Simulation summary

r²SCAN+U gives hexagonal Cs₂NaFeF₆ (R-3m, rhombohedral) a mean Bader charge (Cs) of 0.92 e, a mean Bader charge (Na) of 0.90 e, a mean Bader charge (Fe) of 2.12 e and a mean Bader charge (F) of -0.81 e.
r²SCAN+U gives Mn₃PaO₆ (P1, triclinic) a mean Bader charge (Mn) of 1.63 e, a mean Bader charge (Pa) of 2.91 e and a mean Bader charge (O) of -1.30 e.